DFT results

- La<sub>4</sub>PSbAs<sub>2</sub> in Cmmm, orthorhombic: r²SCAN cell volume 489.2 Å³, number of formula units Z 2, volume per atom 30.57 Å³
- NiTeF<sub>6</sub> in R-3, rhombohedral: r2SCAN+U cell volume (hexagonal axes) 335.5 Å³, number of formula units Z 3